Calculated properties

When PoZr (space group P6₃/mmc, #194) is calculated with r2SCAN, the unit cell volume (4 atoms) is 104.6 Å³.

When MgGa3OS4Cl (space group P-3m1) is calculated with r2SCAN+rVV10, the unit cell volume is 380.6 Å³ and the number of atoms in the cell is 20.

When GeLi₂MnO₄ (space group Pmn2₁, #31) is calculated with r2SCAN+U, the unit cell volume is 178.1 Å³ and the number of atoms in the cell is 16.

When Ag₂MgY (space group P4/mmm, #123) is calculated with OFR2, the unit cell volume is 82.04 Å³ and the number of formula units Z is 1.

When MoTe₄Zr (space group Pmmn, #59) is calculated with rVV10, the unit cell volume is 344.9 Å³ and the number of formula units Z is 2.

When As₂Cu₂Hf₂PbSi (space group P4̄m2, #115) is calculated with r2SCAN, the unit cell volume (Z = 1) is 138.6 Å³.

We ran WC on BiLa₂O₂ (space group I4/mmm, #139) and found that its unit cell volume is 229.5 Å³ and its number of formula units Z is 2.

When Cd₂HfO₄ (space group Cmmm, #65) is calculated with PBEsol, the unit cell volume (14 atoms) is 190.7 Å³.

We ran r2SCAN on LiCu2Ge (space group Fm-3m) and found that its unit cell volume (Z = 4) is 198.6 Å³ and its volume per atom is 12.41 Å³.

When Fe₂O₆Te (space group P2₁, #4) is calculated with r2SCAN+rVV10, the unit cell volume (18 atoms) is 190.4 Å³.

When MgO₈Rh₄Zn (space group F4̄3m, #216) is calculated with PBE+U, the unit cell volume is 643.2 Å³ and the number of formula units Z is 4.

We ran r2SCAN on Heusler Cu₂InLu and found that its unit cell volume is 274.4 Å³, its number of formula units Z is 4 and its volume per atom is 17.15 Å³.

We ran r2SCAN on F₃Y (space group Pm3̄m, #221) and found that its unit cell volume is 82.32 Å³ and its number of formula units Z is 1.

We ran SevenNet-0 (machine-learned potential) on TiSnSi2O8 (space group Pmmn) and found that its unit cell volume is 235.5 Å³ and its number of atoms in the cell is 24.

When TaNbC2 (space group P-6m2) is calculated with PBE, the unit cell volume is 46.15 Å³ and the number of formula units Z is 1.

When CrTa₂Ti (space group P4/mmm, #123) is calculated with WC, the unit cell volume (4 atoms) is 63.09 Å³.